First-principles data

crystal & space group & system & theory & remark & result \\
\hline
YAl$_{3}$C$_{3}$ & P6$_{3}$/mmc & - & DFT (r2SCAN) & - & bulk modulus B 168 GPa \\
Ca$_{3}$Co$_{4}$As$_{4}$ & I$\bar{4}$3m & - & r2SCAN + spin-orbit coupling & - & cobalt orbital moment m$_{orb}$ for S ∥ a 0.038 μB \\
silver zinc phosphate & P2$_{1}$ & nitrogen-on-oxygen substitution, 2a site at (0.23, 0.17, 0.68) & r2SCAN with HSE06 band edges & further charges may be stable & (0/-) acceptor level above the valence band 2.25 eV; (0/-) acceptor level below the conduction band 1.64 eV \\
AgOF & P-1 & (010) surface, ending in F over Ag & DFT (r2SCAN) & - & sphere-integrated magnetisation of the outermost oxygen atoms 0.47 μB \\